{"compound": "La2NbAsO8", "space_group": "I-4m2, no. 119", "method": "WC", "conventional cell volume [Å³]": 378.7, "number of atoms in the cell": 24}
{"compound": "GaAl2BN4", "space_group": "Pm, no. 6", "method": "optPBE-vdW", "conventional cell volume [Å³]": 77.58, "number of atoms in the cell": 8}
{"compound": "MgHgZnSSe2", "space_group": "Cc, no. 9", "method": "r2SCAN+D4", "conventional cell volume [Å³]": 587.8, "number of atoms in the cell": 24}
{"compound": "Mg3SeTe2", "space_group": "Imm2, no. 44", "method": "r2SCAN", "conventional cell volume (12 atoms) [Å³]": 372.0}
{"compound": "TiTeSe2O8", "space_group": "Aem2", "method": "r2SCAN+rVV10", "conventional cell volume [Å³]": 588.0, "number of formula units Z": 4}
{"compound": "wurtzite SiGe", "space_group": "P6_3mc, no. 186", "method": "LDA", "conventional cell volume [Å³]": 82.28, "number of formula units Z": 2}
{"compound": "KI", "space_group": "Fm-3m", "method": "PET-OMat-S (machine-learned potential)", "conventional cell volume [Å³]": 371.4, "number of formula units Z": 4}
{"compound": "Na2CrO4", "space_group": "R-3, no. 148", "method": "r2SCAN+U", "conventional cell volume (hexagonal axes, 126 atoms) [Å³]": 1881}